Computed values

| formula | symmetry | theory | remark | result |
|---|---|---|---|---|
| Sc$_{3}$HfO | Cm, monoclinic | DFT-r2SCAN | - | conventional cell volume 378.0 Å³; number of atoms in the cell 20 |
| ScGe | Cmcm, orthorhombic | MACE-MPA-0 (machine-learned potential) | - | unit cell volume (Z = 4) 153.9 Å³ |
| VPtNi | Imm2, orthorhombic | DFT-PBE | - | cell volume V (6 atoms) 78.87 Å³; volume per atom 13.14 Å³ |
| Hf$_{2}$TaC$_{3}$ | C2/m, monoclinic | PET-OMAD-S (machine-learned potential) | - | volume of the unit cell 281.5 Å³; number of formula units Z 4; volume per atom 11.73 Å³ |
| C15 HfV$_{2}$ | - | BLYP | - | volume of the conventional unit cell 402.5 Å³; number of formula units Z 8; volume per atom 16.77 Å³ |
| Ga$_{2}$Al$_{2}$Te$_{5}$Se | P1, triclinic | DFT (LDA) | - | unit cell volume 295.0 Å³; number of atoms in the cell 10 |
| NaHgAs | Cmcm, orthorhombic | r²SCAN+rVV10 | - | unit cell volume (Z = 4) 309.0 Å³ |
| LiHfPtAl | F-43m, cubic | DFT-r2SCAN | - | volume of the conventional unit cell 248.0 Å³; number of atoms in the cell 16; volume per atom 15.50 Å³ |
| C$_{12}$H$_{13}$FO$_{4}$ | P2$_{1}$, monoclinic | r²SCAN+rVV10 | - | volume of the unit cell 537.6 Å³; number of formula units Z 2 |
| CdMn$_{2}$P$_{2}$O$_{10}$ | Fddd, orthorhombic | PBE+U | - | cell volume V (120 atoms) 1363 Å³; volume per atom 11.36 Å³ |
| Rb$_{4}$Sb$_{3}$Br$_{3}$ | Cm, monoclinic | DFT-PBEsol | - | volume of the unit cell 796.7 Å³; number of atoms in the cell 20 |
| Mn2Pt3Pd3 | P1 | PET-OMat-S (machine-learned potential) | doubtful | volume of the unit cell 121.5 Å³; number of atoms in the cell 8 |
| Sn2Ge3Si3 | R3m | DFT-HSE06 | - | unit-cell volume (hexagonal axes, 24 atoms) 590.2 Å³ |
| BiO(IO3) | P21/c | r²SCAN+rVV10 | - | unit-cell volume 355.2 Å³; number of formula units Z 4; volume per atom 14.80 Å³ |
| NbMoCo8Al2 | P3m1 | DFT-PBEsol | - | volume of the unit cell (12 atoms) 140.1 Å³ |
| CaCuZn$_{3}$Al | P-6m2, hexagonal | DFT-PBEsol | - | volume of the unit cell 99.30 Å³; number of formula units Z 1; volume per atom 16.55 Å³ |
| Ge$_{3}$SiO$_{8}$ | Pmmm, orthorhombic | PET-OMat-S (machine-learned potential) | - | unit cell volume 111.9 Å³; number of formula units Z 1; volume per atom 9.325 Å³ |
| fluorite CdF2 | Fm-3m | WC | - | unit cell volume (12 atoms) 157.4 Å³ |
| CdZn$_{4}$Te$_{4}$S | I-4, tetragonal | DFT-r2SCAN | - | unit cell volume (20 atoms) 552.6 Å³ |
| BaPd(SO$_{4}$)$_{2}$ | C2/m, monoclinic | DFT-r2SCAN | - | unit cell volume 376.8 Å³; number of formula units Z 2; volume per atom 15.70 Å³ |
| Ga₂MoVHf₂ | P4̄m2 | HISS | - | unit cell volume (Z = 1) 101.3 Å³ |
| Sr$_{2}$Pd$_{3}$Ga$_{4}$Ge | P-4m2, tetragonal | DFT-r2SCAN | - | unit cell volume 201.5 Å³; number of atoms in the cell 10 |
| Na2Al2O(BO3)2 | P-31c | DFT-r2SCAN | - | unit cell volume (26 atoms) 306.8 Å³ |
| ZrB$_{12}$ | Fm-3m, cubic | DFT-r2SCAN | - | cell volume V (Z = 4) 404.0 Å³ |